Q: What does r2SCAN give for the strontium gallium phosphide Sr3Ga2P4 [C2/c, monoclinic] (at 300 K)?
A: The cubic anharmonicity of the forces at classical thermal amplitudes as a percentage of the harmonic term is 19, the percentage contribution of four-phonon processes to the scattering of heat-carrying phonons is 11 and the percent of lattice heat conduction due to interband phonon tunneling is 8.